S_Ge-Sn_Ge in diamond-cubic Ge in Fd-3m was studied in HSE06 hybrid DFT, where its spin magnetic moment in the +2 charge state equals 0 Bohr magnetons, its spin magnetic moment in the +1 charge state equals 1 Bohr magnetons and its spin magnetic moment in the 0 charge state equals 0 Bohr magnetons.

Co2ScSbO6 in R3 was studied in r2SCAN+U, where its magnitude of the Co spin magnetic moment with spin-orbit coupling equals 2.57 Bohr magnetons.

Ag2ZrCl6 in R-3 was studied in r2SCAN+rVV10, where its volume per atom equals 24.1 Å3/atom.

LaYAu2Ge2 in P3m1 was studied in r2SCAN meta-GGA, where its La 5d electron count per atom (filled states) equals 2.1, its occupied La 5d band center relative to the Fermi level equals -3.07 eV, its La 4f electron count per atom (filled states) equals 0.2, its occupied La 4f band center relative to the Fermi level equals -2.24 eV, its Y 4d electron count per atom (filled states) equals 2.0 and its occupied Y 4d band center relative to the Fermi level equals -3.40 eV.

Zn2(TeO3)F2 in Pnma was studied in r2SCAN meta-GGA, where its ω_max equals 809 cm⁻¹, its first moment of the normalized phonon density of states equals 296 cm⁻¹, its ΘD from the first moment of the phonon DOS equals 568 K, its largest frequency gap in the phonon band structure equals 114 cm⁻¹, its zero-point energy equals 55.1 meV atom⁻¹ and its cV(298 K) equals 0.477 kJ/(kg K).

Within r2SCAN meta-GGA, NaBa4Bi3O12 in Im-3m is found to have an elastic shear modulus of 61.9 GPa, a Young's modulus of 155 GPa, a Poisson's ratio σ of 0.25, a crystal density of 7.37 g/cm3, an inverse volume compressibility of 103 GPa and an elastic anisotropy (universal index) of 0.15.

AlPO4-34 in R-3 was studied in r2SCAN+rVV10, where its net magnetic moment μ equals 0.00 μB/atom.

ordered Na0.8Li0.2Cl in C2/m was studied in r2SCAN meta-GGA, where its Cl 3p electron count per atom (filled states) equals 5.8 and its centroid of the occupied Cl 3p PDOS (E_VBM = 0) equals -0.87 eV.

Within r2SCAN+rVV10, In6WO12(0001) (R-3) with a NbTe4(111) (P4/mcc) overlayer is found to have a minimum interfacial distance of 1.94 angstrom and an interface dipole (ID) of -0.14 eV.

Within DFT (PBEsol), Li4Rh4PbSi3 in I4mm (remark: without LO-TO splitting) is found to have a top zone-centre optical mode of 438 cm⁻¹.

Within MACE-MPA-0 (machine-learned potential), a neutral V_In center (4-fold site) in In3Au3PdSn2 in P3m1 (36-atom supercell, elemental reference states) (remark: doubtful: the cell, or its vacuum, may be too small for this result) is found to have a defect formation enthalpy ΔHf of 0.62 eV.

Within HSE06 hybrid DFT, RuInO4 in P21/c ((001) plane strained biaxially by +1.5%) is found to have a net magnetic moment μ of 0.50 μB/atom.